Calculated properties

Q: What does r2SCAN with HSE06 band edges give for Al on N's site in Al11O15N (P1)?
A: The Ec − ε(4+/3+) is 1.73 eV, the ε(3+/+) − Ev is 4.92 eV, the Ec − ε(3+/+) is 1.03 eV, the ε(+/0) − Ev is 5.15 eV and the Ec − ε(+/0) is 0.80 eV.

Task: estimate the HSE06 result for an interstitial iron atom in a-Zr33.33O66.67 (at.%) (arithmetic mean over sites) (remark: this method failed its lab check; a learned potential made the glass).
Answer: Ec − ε(4+/3+) 4.60 eV, ε(3+/2+) − Ev 1.97 eV, Ec − ε(3+/2+) 3.24 eV, ε(2+/+) − Ev 3.67 eV and Ec − ε(2+/+) 1.54 eV

Task: estimate the HSE06 result for a vacant cadmium site in Zn3CdSe4 (P-43m) (remark: further charges may be stable).
Answer: Ec − ε(2+/0) 1.75 eV, ε(0/2-) − Ev 0.80 eV and Ec − ε(0/2-) 1.30 eV